DFT results

Calculations on cubic Cs2NaFeBr6 (Fm-3m, no. 225) with r2SCAN+rVV10 yield a D_calc of 4.31 g cm⁻³, a signed distance to the hull of all other phases (positive above) of 12 meV atom⁻¹ and a cohesion energy of 3.16 eV atom⁻¹. With r2SCAN, we obtain for trigonal KCu3Se2 (P-3m1, no. 164) a ΔEf of -0.50 eV atom⁻¹. With PBEsol, we obtain for rhombohedral InAlO3 (R3m, no. 160) a minimum optical phonon frequency ω_min at the Γ point (imaginary modes negative) of 179.3 cm^-1, a mean κ_lat (T = 300 K) of 26.69 W m⁻¹ K⁻¹, a κ_lat ⊥ c at room temperature of 28.76 W m⁻¹ K⁻¹, a lattice thermal conductivity in the c direction at room temperature of 22.55 W m⁻¹ K⁻¹, an average lattice thermal conductivity of the isotopically pure crystal at room temperature of 26.73 W m⁻¹ K⁻¹ and a relative permittivity εr (electronic contribution, averaged over directions) of 4.011. With PBE, we obtain for MoBeB2 (R-3m) a net magnetic moment μ of 0.00 μ_B/atom. Calculations on 2H-SiC (+1.6% equibiaxial strain in (0001)) with PBEsol yield an elastic strain energy of 9.533 meV atom⁻¹ and an average in-plane stress (σxx + σyy)/2 (tensile > 0) of 9.013 GPa. With r2SCAN+rVV10, we obtain for triclinic H2BAsO5 (P1, no. 1) a net magnetic moment μ of 0.00 μ_B/atom. With r2SCAN with spin-orbit coupling in second variation, we obtain for trigonal VReCl6 (P312, no. 149) a r2SCAN orbital moment on the atom with the largest magnetic moment of -0.042 μB. With PBEsol, we obtain for NaNbN2 (R-3m) (remark: doubtful) a directionally averaged hole effective mass (harmonic mean) of 0.312 mₑ.